NiCu2AgAuAl2 in P4/nmm; r2SCAN (remark: with spin-orbit coupling); energy above competing phases: 41 meV/atom
Sn7Ge15IrO44(PO4) in P1; r²SCANh; energy above competing phases: 91 meV/atom
YFe3IrAs12 in R-3, no. 148; r2SCAN; energy above competing phases: 25 meV/atom
Sr3PtAs2 in R-3c, no. 167; HSE06; energy above competing phases: -52 meV/atom